crystal  space group  method  elastic modulus c11 [GPa]  elastic modulus c12 [GPa]  elastic modulus c13 [GPa]  elastic modulus c22 [GPa]  elastic modulus c23 [GPa]  elastic modulus c33 [GPa]
Fe₂GaZr  No. 51  r2SCAN meta-GGA  206  96.1  63.9  236  95.9  208